1. Y2RhB6 (Pbam, orthorhombic): r2SCAN interband imaginary permittivity ε″ at 0.5 eV 39, interband imaginary permittivity ε″ at 0.75 eV 26, interband imaginary permittivity ε″ at 1 eV 16, interband imaginary permittivity ε″ at 1.25 eV 12, interband imaginary permittivity ε″ at 1.5 eV 14, interband imaginary permittivity ε″ at 2 eV 15
2. CaMg4Si2 (P4_2/mnm, tetragonal): r2SCAN interband imaginary permittivity ε″ at 0.5 eV 38, interband imaginary permittivity ε″ at 0.75 eV 24, interband imaginary permittivity ε″ at 1 eV 17, interband imaginary permittivity ε″ at 1.25 eV 20, interband imaginary permittivity ε″ at 1.5 eV 20, interband imaginary permittivity ε″ at 2 eV 29
3. BaSrPdPt (Amm2, orthorhombic): r2SCAN interband imaginary permittivity ε″ at 0.5 eV 41, interband imaginary permittivity ε″ at 0.75 eV 27, interband imaginary permittivity ε″ at 1 eV 22, interband imaginary permittivity ε″ at 1.25 eV 19, interband imaginary permittivity ε″ at 1.5 eV 17, interband imaginary permittivity ε″ at 2 eV 11
4. ReOF3 (P4_2/mnm, tetragonal): r2SCAN+rVV10 interband imaginary permittivity ε″ at 0.5 eV 0.15, interband imaginary permittivity ε″ at 0.75 eV 0.17, interband imaginary permittivity ε″ at 1 eV 0.06, interband imaginary permittivity ε″ at 1.25 eV 1.6, interband imaginary permittivity ε″ at 1.5 eV 7.4, interband imaginary permittivity ε″ at 2 eV 0.32
5. CaNb2Rh3 (P4/mmm): r2SCAN interband imaginary permittivity ε″ at 0.5 eV 66, interband imaginary permittivity ε″ at 0.75 eV 61, interband imaginary permittivity ε″ at 1 eV 46, interband imaginary permittivity ε″ at 1.25 eV 27, interband imaginary permittivity ε″ at 1.5 eV 19, interband imaginary permittivity ε″ at 2 eV 18
6. BaRhZn4 (Pmma, orthorhombic): r2SCAN interband imaginary permittivity ε″ at 3 eV 9.2, interband imaginary permittivity ε″ at 5 eV 5.3
7. Ti2Ta3Nb2 (C2/m): r2SCAN interband imaginary permittivity ε″ at 0.5 eV 142, interband imaginary permittivity ε″ at 0.75 eV 63, interband imaginary permittivity ε″ at 1 eV 37, interband imaginary permittivity ε″ at 1.25 eV 22, interband imaginary permittivity ε″ at 1.5 eV 15, interband imaginary permittivity ε″ at 2 eV 10
8. Ba2GaAsP (Pmmn, orthorhombic): r2SCAN+rVV10 interband imaginary permittivity ε″ at 0.5 eV 1.1, interband imaginary permittivity ε″ at 0.75 eV 3.0, interband imaginary permittivity ε″ at 1 eV 2.7, interband imaginary permittivity ε″ at 1.25 eV 3.2, interband imaginary permittivity ε″ at 1.5 eV 3.3, interband imaginary permittivity ε″ at 2 eV 5.0
9. CaRhSn (Pnma): r2SCAN interband imaginary permittivity ε″ at 3 eV 11, interband imaginary permittivity ε″ at 5 eV 6.1
10. PtTlH4 (C2/c, monoclinic): r2SCAN interband imaginary permittivity ε″ at 0.5 eV 27, interband imaginary permittivity ε″ at 0.75 eV 4.6, interband imaginary permittivity ε″ at 1 eV 1.7, interband imaginary permittivity ε″ at 1.25 eV 1.1, interband imaginary permittivity ε″ at 1.5 eV 1.7, interband imaginary permittivity ε″ at 2 eV 2.4
11. LaTaCo (P4/nmm, tetragonal): r2SCAN interband imaginary permittivity ε″ at 3 eV 20, interband imaginary permittivity ε″ at 5 eV 9.8
12. Pt8Zn2Si (C2/m): r2SCAN interband imaginary permittivity ε″ at 0.5 eV 93, interband imaginary permittivity ε″ at 0.75 eV 63, interband imaginary permittivity ε″ at 1 eV 54, interband imaginary permittivity ε″ at 1.25 eV 39, interband imaginary permittivity ε″ at 1.5 eV 30, interband imaginary permittivity ε″ at 2 eV 22
13. Fe3Ni4Al (I4/mmm, tetragonal): r2SCAN interband imaginary permittivity ε″ at 3 eV 13, interband imaginary permittivity ε″ at 5 eV 5.9
14. HfNi5Sb (P4/mmm, tetragonal): r2SCAN interband imaginary permittivity ε″ at 3 eV 13, interband imaginary permittivity ε″ at 5 eV 9.2
15. CaF2-type CoSi2: r2SCAN interband imaginary permittivity ε″ at 0.5 eV 33, interband imaginary permittivity ε″ at 0.75 eV 25, interband imaginary permittivity ε″ at 1 eV 7.6, interband imaginary permittivity ε″ at 1.25 eV 3.9, interband imaginary permittivity ε″ at 1.5 eV 3.0, interband imaginary permittivity ε″ at 2 eV 3.4
16. Ru2GaAl (Fm-3m, cubic): r2SCAN interband imaginary permittivity ε″ at 0.5 eV 29, interband imaginary permittivity ε″ at 0.75 eV 9.4, interband imaginary permittivity ε″ at 1 eV 4.1, interband imaginary permittivity ε″ at 1.25 eV 2.3, interband imaginary permittivity ε″ at 1.5 eV 1.5, interband imaginary permittivity ε″ at 2 eV 2.9
17. Zr5Sn3Si (P6_3/mcm, hexagonal): r2SCAN interband imaginary permittivity ε″ at 0.5 eV 44, interband imaginary permittivity ε″ at 0.75 eV 27, interband imaginary permittivity ε″ at 1 eV 24, interband imaginary permittivity ε″ at 1.25 eV 18, interband imaginary permittivity ε″ at 1.5 eV 22, interband imaginary permittivity ε″ at 2 eV 23
18. SrLa4In5 (P4/mmm): r2SCAN interband imaginary permittivity ε″ at 0.5 eV 38, interband imaginary permittivity ε″ at 0.75 eV 33, interband imaginary permittivity ε″ at 1 eV 41, interband imaginary permittivity ε″ at 1.25 eV 39, interband imaginary permittivity ε″ at 1.5 eV 30, interband imaginary permittivity ε″ at 2 eV 22
19. CrMnCoGa (F-43m, cubic): r2SCAN interband imaginary permittivity ε″ at 3 eV 21, interband imaginary permittivity ε″ at 5 eV 6.6
20. Sc2IrPtGa4 (Amm2): r2SCAN interband imaginary permittivity ε″ at 0.5 eV 49, interband imaginary permittivity ε″ at 0.75 eV 29, interband imaginary permittivity ε″ at 1 eV 24, interband imaginary permittivity ε″ at 1.25 eV 21, interband imaginary permittivity ε″ at 1.5 eV 24, interband imaginary permittivity ε″ at 2 eV 18
21. Ni6GeSb (Pmm2, orthorhombic): r2SCAN interband imaginary permittivity ε″ at 3 eV 7.7, interband imaginary permittivity ε″ at 5 eV 8.8
22. Hf3Zn2Al4 (C2/m, monoclinic): r2SCAN interband imaginary permittivity ε″ at 3 eV 20, interband imaginary permittivity ε″ at 5 eV 12
23. Pt3ZnSi5 (C2/c, monoclinic): r2SCAN interband imaginary permittivity ε″ at 0.5 eV 76, interband imaginary permittivity ε″ at 0.75 eV 36, interband imaginary permittivity ε″ at 1 eV 21, interband imaginary permittivity ε″ at 1.25 eV 15, interband imaginary permittivity ε″ at 1.5 eV 12, interband imaginary permittivity ε″ at 2 eV 9.5
24. HfTiNb4 (P-1): r2SCAN interband imaginary permittivity ε″ at 3 eV 16, interband imaginary permittivity ε″ at 5 eV 14